DFT results

LiCa$_{2}$AgCl$_{6}$ (lithium calcium silver chloride) (R3), biaxially strained by -1% in the (0001) plane | PBEsol | strain-induced change in total energy: 0.894 meV/atom | mean in-plane stress (negative in compression): -0.419 GPa
scandium aluminate (P2$_{1}$/m), biaxially strained by +1.5% in the (100) plane | MACE-MPA-0 (machine-learned potential) | strain-induced change in total energy: 4.113 meV/atom | mean in-plane stress (negative in compression): 3.576 GPa
Mg2Si (Fm-3m), +1% uniaxial strain along [111] | WC | strain-induced change in total energy: 0.661 meV/atom | uniaxial stress (+ tensile, − compressive): 1.034 GPa
AlB$_{5}$N$_{6}$ (P3m1), biaxially strained by -1.2% in the (10$\bar{1}$0) plane | r2SCAN | strain-induced change in total energy: 5.796 meV/atom | mean in-plane stress (negative in compression): -11.36 GPa
AlB$_{3}$P$_{2}$As$_{2}$ (P3m1), biaxially strained by -1% in the (0001) plane | PET-OMat-S (machine-learned potential) | strain-induced change in total energy: 2.170 meV/atom | mean in-plane stress (negative in compression): -2.451 GPa
MnP-type palladium monosilicide (Pnma), biaxially strained by -2.4% in the (100) plane | PBEsol (remark: doubtful) | strain-induced change in total energy: 12.94 meV/atom
Ni$_{3}$In$_{2}$Bi intermetallic (P6/mmm), biaxially strained by +0.75% in the (0001) plane | MACE-MPA-0 (machine-learned potential) | strain-induced change in total energy: 1.005 meV/atom | mean in-plane stress (negative in compression): 1.162 GPa
tetragonal cesium tin bromide, biaxially strained by -1.5% in the (001) plane | r2SCAN | strain-induced change in total energy: 2.201 meV/atom | mean in-plane stress (negative in compression): -0.569 GPa
In6N5As (P31m), -2.4% uniaxial strain along [11-20] | r2SCAN | strain-induced change in total energy: 4.234 meV/atom | uniaxial stress (+ tensile, − compressive): -3.159 GPa
NbW$_{4}$Mo$_{2}$ intermetallic (Cm), biaxially strained by +3% in the (001) plane | SevenNet-0 (machine-learned potential) | strain-induced change in total energy: 14.67 meV/atom | mean in-plane stress (negative in compression): 4.737 GPa
brookite titanium dioxide, shear strain of +6.75% between the [100] and [001] directions | rigid-ion Morse (force field) | strain-induced change in total energy: 17.78 meV/atom | σ$_{shear}$: 7.758 GPa
Pb2Ge2STe3 (R3m), +3.6% biaxial strain in the (0001) plane | r2SCAN | strain-induced change in total energy: 16.44 meV/atom | mean in-plane stress (negative in compression): 2.406 GPa
W$_{3}$MoCu$_{2}$Al$_{10}$ intermetallic (P4/mmm), biaxially strained by -0.5% in the (001) plane | r2SCAN | strain-induced change in total energy: 0.950 meV/atom | mean in-plane stress (negative in compression): -2.021 GPa
PbBi$_{2}$S$_{4}$ (lead bismuth sulfide) (R$\bar{3}$m), biaxially strained by -1% in the (0001) plane | vdW-DF-C09 | strain-induced change in total energy: 1.466 meV/atom | mean in-plane stress (negative in compression): -0.944 GPa
SnTe (Pnma), -1% biaxial strain in the (100) plane | r²SCAN+rVV10 | strain-induced change in total energy: 1.593 meV/atom | mean in-plane stress (negative in compression): -0.772 GPa
orthorhombic copper zinc silicon sulfide, biaxially strained by +1.5% in the (001) plane | PBEsol | strain-induced change in total energy: 4.197 meV/atom | mean in-plane stress (negative in compression): 2.512 GPa